DFT results

- Li$_6$PaO$_6$ (space group R$\bar{3}$m, No. 166): r²SCAN O quadrupolar coupling constant C$_Q$ (absolute value) 1.68 MHz, highest ν$_{NQR}$(O) 0.503 MHz
- CrPt$_2$Cu (space group I4/mmm, No. 139): r²SCAN Cu quadrupolar coupling constant C$_Q$ (absolute value) 11.3 MHz, highest ν$_{NQR}$(Cu) 5.65 MHz
- ZrTi$_2$Ge (space group Cmcm, No. 63): r²SCAN Ti quadrupolar coupling constant C$_Q$ (absolute value) 9.97 MHz, highest ν$_{NQR}$(Ti) 2.10 MHz, zz component of the Ge electric-field-gradient tensor in its principal axis system -0.97 ×10²¹ V/m², germanium electric field gradient (EFG) asymmetry parameter 0.96, Ge quadrupolar coupling constant C$_Q$ (absolute value) 4.58 MHz, highest ν$_{NQR}$(Ge) 0.703 MHz
- MnNb$_3$S$_6$ (space group P6$_3$22, No. 182): r²SCAN S quadrupolar coupling constant C$_Q$ (absolute value) 4.93 MHz, highest ν$_{NQR}$(S) 2.67 MHz
- Sc$_3$I$_7$Br (space group P3m1, No. 156): r2SCAN+rVV10 Br quadrupolar coupling constant C$_Q$ (absolute value) 23.8 MHz, highest ν$_{NQR}$(Br) 11.9 MHz
- SrMnAuP (space group P4/nmm, No. 129): r²SCAN Mn quadrupolar coupling constant C$_Q$ (absolute value) 15.7 MHz, highest ν$_{NQR}$(Mn) 4.70 MHz, zz component of the P electric-field-gradient tensor in its principal axis system -0.60 ×10²¹ V/m², phosphorus electric field gradient (EFG) asymmetry parameter 0.00
- LaMg$_4$Zn$_2$ (space group P4$_2$/mnm, No. 136): r²SCAN Mg quadrupolar coupling constant C$_Q$ (absolute value) 1.83 MHz, highest ν$_{NQR}$(Mg) 0.503 MHz, zz component of the Zn electric-field-gradient tensor in its principal axis system 1.97 ×10²¹ V/m², zinc electric field gradient (EFG) asymmetry parameter 0.42, Zn quadrupolar coupling constant C$_Q$ (absolute value) 5.80 MHz, highest ν$_{NQR}$(Zn) 1.69 MHz
- In$_2$AsSe (space group R$\bar{3}$m, No. 166): r²SCAN As quadrupolar coupling constant C$_Q$ (absolute value) 7.30 MHz, highest ν$_{NQR}$(As) 3.65 MHz, zz component of the Se electric-field-gradient tensor in its principal axis system -0.93 ×10²¹ V/m², selenium electric field gradient (EFG) asymmetry parameter 0.00
- HfMo$_2$Be$_9$ (space group R$\bar{3}$m, No. 166): r²SCAN Mo quadrupolar coupling constant C$_Q$ (absolute value) 2.18 MHz, highest ν$_{NQR}$(Mo) 0.653 MHz
- Tl$_3$La$_2$BiSe$_6$ (space group C2/m, No. 12): r2SCAN+rVV10 Bi quadrupolar coupling constant C$_Q$ (absolute value) 79.7 MHz, highest ν$_{NQR}$(Bi) 13.2 MHz
- HfGeS (space group P4/nmm, No. 129): r²SCAN Ge quadrupolar coupling constant C$_Q$ (absolute value) 62.1 MHz, highest ν$_{NQR}$(Ge) 10.4 MHz, zz component of the S electric-field-gradient tensor in its principal axis system -2.52 ×10²¹ V/m², sulfur electric field gradient (EFG) asymmetry parameter 0.00, S quadrupolar coupling constant C$_Q$ (absolute value) 4.22 MHz, highest ν$_{NQR}$(S) 2.11 MHz
- LaPdPtIn (space group R3m): r²SCAN Pd quadrupolar coupling constant C$_Q$ (absolute value) 147 MHz, highest ν$_{NQR}$(Pd) 44.2 MHz, zz component of the In electric-field-gradient tensor in its principal axis system 19.3 ×10²¹ V/m², indium electric field gradient (EFG) asymmetry parameter 0.00, In quadrupolar coupling constant C$_Q$ (absolute value) 361 MHz, highest ν$_{NQR}$(In) 60.2 MHz
- RbSr$_2$RuO$_5$ (space group Immm, No. 71): r²SCAN Sr quadrupolar coupling constant C$_Q$ (absolute value) 28.6 MHz, highest ν$_{NQR}$(Sr) 4.69 MHz, zz component of the Ru electric-field-gradient tensor in its principal axis system 9.59 ×10²¹ V/m², ruthenium electric field gradient (EFG) asymmetry parameter 0.30, Ru quadrupolar coupling constant C$_Q$ (absolute value) 107 MHz, highest ν$_{NQR}$(Ru) 31.4 MHz
- CaMnSnO4 (space group Imma): r2SCAN+U Mn quadrupolar coupling constant C$_Q$ (absolute value) 42.1 MHz, highest ν$_{NQR}$(Mn) 11.9 MHz, zz component of the Sn electric-field-gradient tensor in its principal axis system -10.7 ×10²¹ V/m², tin electric field gradient (EFG) asymmetry parameter 0.76
- Li$_2$Cu$_2$HfS$_4$ (space group C2/m, No. 12): r²SCAN Cu quadrupolar coupling constant C$_Q$ (absolute value) 4.56 MHz, highest ν$_{NQR}$(Cu) 2.62 MHz, zz component of the Hf electric-field-gradient tensor in its principal axis system 8.28 ×10²¹ V/m², hafnium electric field gradient (EFG) asymmetry parameter 0.56, Hf quadrupolar coupling constant C$_Q$ (absolute value) 675 MHz, highest ν$_{NQR}$(Hf) 140 MHz
- Ba2ZnZrTe5 (space group Cmc21): r2SCAN+rVV10 Zr quadrupolar coupling constant C$_Q$ (absolute value) 22.2 MHz, highest ν$_{NQR}$(Zr) 6.67 MHz